DFT results

NbV6Mo2 [C2/m] was studied in DFT (r2SCAN), where its energy above hull equals 43 meV/atom, its cohesive energy equals 5.13 eV/atom, its states at Fermi level equals 1.20 per eV per atom, its unenhanced Sommerfeld coefficient equals 25.47 mJ/(mol K²) and its density equals 7.60 g/cm³.
Within DFT (r2SCAN), Ca5(AsO4)3(O2) [P63/m] is found to have an energy above hull of 0.0 meV/atom, a cohesive energy of 5.04 eV/atom, a states at Fermi level of 0.05 per eV per atom, an unenhanced Sommerfeld coefficient of 2.6 mJ/(mol K²) and a density of 3.73 g/cm³.
Within r2SCAN+rVV10, K3Sc2PaTe6 [C2/m] is found to have an energy above hull of 19 meV/atom, a cohesive energy of 4.12 eV/atom, a states at Fermi level of 0.55 per eV per atom, an unenhanced Sommerfeld coefficient of 15.6 mJ/(mol K²), a density of 5.00 g/cm³ and a formation energy with spin-orbit coupling of -1.350 eV/atom.
BaRuO3 [P63mc] (-3% biaxial strain in the (10-10) plane) was studied in PBEsol+DMFT, where its electronic heat capacity coefficient γ equals 36.580 mJ/(mol K²).
Within r2SCAN+U, CrRhAsO6 [No. 163] is found to have an energy above hull of 91 meV/atom, a states at Fermi level of 0.39 per eV per atom, an unenhanced Sommerfeld coefficient of 8.28 mJ/(mol K²) and a density of 6.24 g/cm³.
Ti3NbCo4 [No. 123] was studied in PBEsol+DMFT, where its electronic heat capacity coefficient γ equals 27.648 mJ/(mol K²).
A15 V3Ir [No. 223] was studied in DFT (r2SCAN), where its energy above hull equals 0.0 meV/atom, its cohesive energy equals 5.85 eV/atom, its states at Fermi level equals 0.45 per eV per atom, its unenhanced Sommerfeld coefficient equals 4.20 mJ/(mol K²), its density equals 10.65 g/cm³ and its formation energy with spin-orbit coupling equals -0.572 eV/atom.
Na2Co(HPO3)2 [No. 19] was studied in r2SCAN+U, where its isochoric heat capacity (50 K) equals 39 J/(mol K), its isochoric heat capacity (100 K) equals 103 J/(mol K), its isochoric heat capacity (200 K) equals 169 J/(mol K), its isochoric heat capacity (298 K) equals 207 J/(mol K), its isochoric heat capacity (600 K) equals 266 J/(mol K) and its isochoric heat capacity (1000 K) equals 296 J/(mol K).